As1 Au1 Sr1 (space group P6_3/mmc) by PBEsol → mean atomic volume 24.0 Å³ per atom
In5GaTe4Se2 (space group P3m1) by HISS → N(E) within ~0.4 eV of E_F 0.355 states/eV per atom
In5 Te6 (space group C2/m), interstitial Te (Te(i)) diffusion, path: the easiest by r²SCAN+rVV10 on a learned potential's paths → migration energy 1.27 eV
Ag3 F7 In1 (space group Cm) by r²SCAN → stiffness coefficient c46 -5.1 GPa
BaBe2Si2O7 (space group Pmn21), Be vacancy, in the growth that favours it most by r²SCAN with HSE06 band edges (remark: further charges may be stable) → formation energy at the VBM for charge state +3 1.69 eV, formation energy at the VBM for charge state +2 2.10 eV, formation energy at the VBM for charge state +1 3.21 eV, formation energy at the VBM for charge state 0 4.22 eV, formation energy at the VBM for charge state -1 6.34 eV, formation energy at the VBM for charge state -2 8.59 eV
Y5CuAg4 (space group P4/mmm) by r²SCAN → CIE L* 70, CIELAB a* (+ red, − green) 7, b* 7, CIELAB chroma 10
Br1 Fe1 I1 (space group P-1) by r²SCAN+U+rVV10 → electron effective mass in a direction tilted 10 degrees from the a axis 18 m0, effective electron mass along a direction 7° from [010] 27 m0, electron effective mass at 12° from the normal to the ab plane 47 m0
VTe2 (space group P-6m2) by HSE06 → conduction-band effective mass along the lightest axis 1.2 m0, electron DOS mass m_de 2.5 m0, effective density of states in the conduction band at 300 K 1e+20 cm⁻³, hole effective mass 0.58 m0, smallest eigenvalue of the hole effective mass tensor 0.25 m0, effective mass of holes m_h along the highest-mass direction 1.8 m0
Au1 Pd2 Zn3 (space group P4/mmm) by r²SCAN → formation enthalpy -0.46 eV per atom
Pb6AmF15 (space group R3m) by r²SCAN → shortest Am–F bond length 2.39 Å, shortest Pb–F bond length 2.39 Å, nearest-neighbour F–F distance 2.41 Å
Ca1 Dy2 Se4 (space group P2/m) by r²SCAN+rVV10 → density 5.80 g/cc, energy above the convex hull of competing phases 15 meV atom⁻¹
Fe2Cr3O12 (space group P-1) by r²SCAN+U → distance to the convex hull 25 meV atom⁻¹, density 3.28 g/cc